At the r2SCAN+rVV10 level, C<sub>14</sub>H<sub>12</sub>CoN<sub>8</sub> (No. 2) shows a total spin moment of 3.00 μB per formula unit.

According to DFT (r2SCAN), Si41C39 (P-4) has a total spin moment of 0.00 μB per formula unit.